According to MACE-MPA-0 (machine-learned potential), Ga2In6As4SbP3 [Fmm2] has a shear modulus (Hill average) of 25.23 GPa, a Young's modulus (Hill average) of 66.05 GPa, a highest zone-centre vibration of the computed cell of 318.6 cm⁻¹, an energy of mixing from In3GaAs2Sb2 and In3GaAs2P2 in the Pmm2 structure of 1.958 meV/atom, a Poisson's ratio (Hill average) of 0.309 and a Vickers hardness (empirical estimate) of 3.809 GPa. According to r2SCAN+rVV10, Bi2Zn2Ba2O [P6_3/mmc] has a mean phonon frequency (Ba) of 88 cm-1, a mean phonon frequency (Zn) of 141 cm-1, a mean phonon frequency (Bi) of 79 cm-1 and a mean phonon frequency (O) of 316 cm-1. At the DFT-r2SCAN level, GaCr4GeC2 [P-6m2] shows a density of 6.54 g/cm³. According to r2SCAN+rVV10 with HSE06 band edges, a monoclinic ScTaO4(11-1)/orthorhombic AgCu2PS4(010) stack has a valence offset (film less substrate) of -2.66 eV and a conduction offset (film less substrate) of 0.64 eV. At the DFT-r2SCAN level, Pb5Zr4TiO15 [Cm] (remark: signs depend on the cell's orientation) shows a second-harmonic coefficient (d11) of -6.14 pm/V, a second-harmonic coefficient (d13) of -4.89 pm/V, a second-harmonic coefficient (d32) of 2.87 pm/V, a second-harmonic coefficient (d33) of 1.59 pm/V, a second-harmonic coefficient (d12) of 1.50 pm/V and a second-harmonic coefficient (d31) of 0.26 pm/V. According to r2SCAN with HSE06 band edges, silicon-site aluminum in benitoite-type BaSi4O9 (2c (1/3, 2/3, 0), at the chemical potentials most favorable to the defect) (remark: further charges may be stable) has a formation energy with Fermi level in mid gap of -0.23 eV. At the DFT-r2SCAN level, La2Au4InAl3 [P-4m2] shows an interband ε2 (0.5 eV) of 63, an interband ε2 (0.75 eV) of 34, an interband ε2 (1 eV) of 25, an interband ε2 (1.25 eV) of 23, an interband ε2 (1.5 eV) of 16 and an interband ε2 (2 eV) of 16. At the r2SCAN+rVV10 level, Mo2TiTe6 [C2/m] shows a mean Bader basin volume (Ti) of 10.7 Å³, a mean Bader basin volume (Mo) of 15.8 Å³ and a mean Bader basin volume (Te) of 32.9 Å³. According to DFT-r2SCAN, Na3Ca2BiO6 [Fddd] (at 300 K) has a cubic forces at classical thermal displacements percent of harmonic of 18, a four phonon percent of heat carrying phonons scattering of 11 and a tunnelling percent of conductivity of 10. At the DFT-PBEsol level, L12-ordered Pt3Co shows a bulk modulus of 266 GPa. According to DFT (LDA), W3Nb2S2Se8 [P3m1] has a calculated band gap of 0.0 eV. According to DFT-r2SCAN, Ag3TaTi4 [P4/mmm] has a density of 8.436 g/cm³, a mean distance to the nearest neighbour of 2.858 Å, a lattice constant a of 2.858 Å, a lattice constant c of 16.77 Å and a mean distance from the Ag site to its 12 nearest neighbours of 2.893 Å. At the DFT-r2SCAN level, Fe5Mn [Amm2] shows a largest atomic moment of 3.54 μB, a magnetisation of 2.73 T, a size of the spin polarisation at Fermi level of 61 % and a lead of parallel spins over the best other order of 25 meV per magnetic atom. At the r2SCAN+rVV10 level, Cu2Bi2CaO4Te2 [I4/mmm] shows a field gradient Vzz (Ca) of -1.67 ×10²¹ V/m², a field gradient's asymmetry (Ca) of 0.00, a quadrupole coupling size (Ca) of 1.65 MHz, a highest NQR line (Ca) of 0.354 MHz, a field gradient Vzz (Bi) of -27.2 ×10²¹ V/m² and a field gradient's asymmetry (Bi) of 0.00. At the r2SCAN + SOC level, electrons in the conduction band of Ti2ZrPb3O9 [Pmm2] shows a Seebeck coefficient at 900 K (doping 1e+18 per cm³) of -723 μV/K, a Seebeck coefficient at 900 K (doping 1e+19 per cm³) of -525 μV/K, a Seebeck coefficient at 900 K (doping 1e+20 per cm³) of -326 μV/K and a Seebeck coefficient at 900 K (doping 1e+21 per cm³) of -130 μV/K. At the r2SCAN+rVV10 level, orthorhombic CaZrO3(100) on top of monolayer MoS2 (remark: this method missed its lab check) shows an electronic permittivity of the film along the normal of 4.32. According to DFT-r2SCAN, Ga3Pd6Mn [P2_1/m] has a mean Bader charge (Mn) of 0.86 e, a mean Bader charge (Pd) of -0.45 e and a mean Bader charge (Ga) of 0.62 e. According to r2SCAN+rVV10, DyTbTl2S4 [P2/m] has a hole mass (normal to the ab plane) of 0.20 m_e, a hole mass (along b) of 0.59 m_e and a hole mass (along a) of 0.59 m_e. According to DFT-r2SCAN, ScLa [Cmcm] has a nearest neighbours (Sc–Sc) of 3.19 Å and a nearest neighbours (La–La) of 3.48 Å. According to DFT-r2SCAN, RhYSi [Pnma] has a states at the Fermi level per eV per atom of its element (Y 4d) of 0.46, a states at the Fermi level per eV per atom of its element (Rh 4d) of 0.37 and a states at the Fermi level per eV per atom of its element (Si 3p) of 0.31. At the DFT-r2SCAN level, Sc2HfZrP4 [P2/m] shows an elastic constant (C11) of 225 GPa, an elastic constant (C12) of 61.2 GPa, an elastic constant (C13) of 83.4 GPa, an elastic constant (C22) of 226 GPa, an elastic constant (C23) of 83.3 GPa and an elastic constant (C33) of 201 GPa. At the r2SCAN+rVV10 level, Mo2KCs3S8 [P-3m1] shows a field gradient Vzz (K) of -1.38 ×10²¹ V/m², a field gradient's asymmetry (K) of 0.00, a quadrupole coupling size (K) of 2.01 MHz, a highest NQR line (K) of 1.01 MHz, a field gradient Vzz (Mo) of -2.05 ×10²¹ V/m² and a field gradient's asymmetry (Mo) of 0.00. At the r2SCAN+rVV10 level, the B1 BaTe(100) surface shows a surface ionization energy of 4.5 eV. As measured, BaTe (cubic, Fm-3m) has a surface ionisation energy of 4.8 eV (298 K, photoelectric threshold). According to DFT-r2SCAN, Pd6MoMg [P4/mmm] has a nearest neighbours (Mo–Pd) of 2.72 Å, a nearest neighbours (Pd–Pd) of 2.72 Å and a nearest neighbours (Mg–Pd) of 2.76 Å. At the DFT-r2SCAN level, In2PdSc [I4/mmm] shows a shear modulus of 28.3 GPa, a Young's modulus of 76.3 GPa, a Poisson ratio of 0.35, a density of 7.83 g/cm³, a hydrostatic bulk modulus of 83.8 GPa and a universal anisotropy index of 1.1. At the r2SCAN+rVV10 level, non-crystalline Si30.1Al11.1O22.3N36.4 (remark: a learned potential made the glass) shows a density of 2.89 g/cm³. According to DFT-r2SCAN, TlNpS2O8 [C2/m] has a net moment of 0.3 μB per atom. At the r2SCAN+rVV10 level, Sr2TeSe [R-3m] shows an electrons per atom (filled shells, Te 5s) of 1.8, a band centre from the valence band top (filled shells, Te 5s) of -9.65 eV, an electrons per atom (filled shells, Te 5p) of 5.4, a band centre from the valence band top (filled shells, Te 5p) of -1.20 eV, an electrons per atom (filled shells, Se 4p) of 5.4 and a band centre from the valence band top (filled shells, Se 4p) of -1.71 eV. At the r2SCAN+rVV10 level, a self-localized electron in AlGaSr2Se5 [Cmc2_1] (remark: no self-trapped carrier was found) shows a trapping energy of 0.00 eV. At the DFT-r2SCAN level, Zn3S2Se [Cmc2_1] shows a lowest optical phonon at the zone centre (negative if imaginary) of 64.76 cm⁻¹. At the r2SCAN with HSE06 band edges level, a gallium-on-iridium antisite in Ir2GaBiS6 [P2_1/m] (Wyckoff site 2e at 0.46, 0.25, 0.35, growth conditions giving the lowest defect formation energy) shows a formation energy with Fermi level at valence band top (charge 0) of 0.10 eV. According to r2SCAN+rVV10, CsSb4O6I [P6/mmm] has a mean electron mass of 0.66 electron masses.